Calculated properties

Q: What does r2SCAN+U and HSE06 give for monoclinic barium molybdenum oxide Ba2Mo3O10 (#12)?
A: The wavenumber ν̃ of the most intense IR line is 600 cm^-1, the infrared intensity IIR of the strongest IR-active phonon is 2920 km/mol, the total infrared intensity is 20942 km/mol and the highest LO frequency of the IR-active modes is 868 cm^-1.

Q: What does r2SCAN meta-GGA give for monoclinic CaNb2O21P6 (#12)?
A: The wavenumber ν̃ of the most intense IR line is 904 cm^-1, the infrared intensity IIR of the strongest IR-active phonon is 5017 km/mol, the total infrared intensity is 36174 km/mol and the highest LO frequency of the IR-active modes is 1330 cm^-1.

Task: estimate the r2SCAN meta-GGA result for triclinic Ge5Si11 (#1).
Answer: wavenumber ν̃ of the most intense IR line 165 cm^-1, infrared intensity IIR of the strongest IR-active phonon 0.72 km/mol, total infrared intensity 12.1 km/mol and highest LO frequency of the IR-active modes 499 cm^-1

Q: What does r2SCAN meta-GGA give for cubic potassium bismuth oxide K3BiO3 (#217)?
A: The wavenumber ν̃ of the most intense IR line is 494 cm^-1, the infrared intensity IIR of the strongest IR-active phonon is 1231 km/mol, the total infrared intensity is 2348 km/mol and the highest LO frequency of the IR-active modes is 578 cm^-1.